Computed values

Compound  Symmetry  Functional  Result
CdTlBr$_{3}$  Pnma, #62  r²SCAN+rVV10 and r²SCAN  hole Frohlich coupling 6.38; mean longitudinal polar phonon 15 meV
lanthanum copper oxysulfide  P4/nmm, #129  r²SCAN  mean Bader basin volume (La) 19.0 Å³; mean Bader basin volume (Cu) 12.8 Å³; mean Bader basin volume (O) 12.8 Å³; mean Bader basin volume (S) 23.0 Å³
Cr$_{3}$InSe$_{3}$  P6$_{3}$/m, #176  r²SCAN  net moment 0.00 μB/atom
Nb$_{13}$Hg$_{3}$N$_{12}$  P$\bar{6}$m2, #187  r²SCAN  density 9.44 g/cm³; energy above competing phases 234 meV/atom; cohesive energy 6.00 eV/atom; states at Fermi level 0.41 per eV per atom
CuNiWTa  Pmmm, #47  HSE  energy of formation 0.21 eV/atom
SnAl$_{4}$Ag$_{15}$  P4/mmm, #123  r²SCAN  nearest neighbours (Ag–Al) 2.84 Å; nearest neighbours (Ag–Ag) 2.85 Å; nearest neighbours (Ag–Sn) 2.91 Å
SnInCu  P6$_{3}$mc, #186  PET-OMat-S (machine-learned potential)  volume 22.3 Å³/atom
V$_{2}$RbCsAs$_{4}$  F$\bar{4}$3m, #216  LAK  density of states within about 0.2 eV of the Fermi level 0.523 states/eV per atom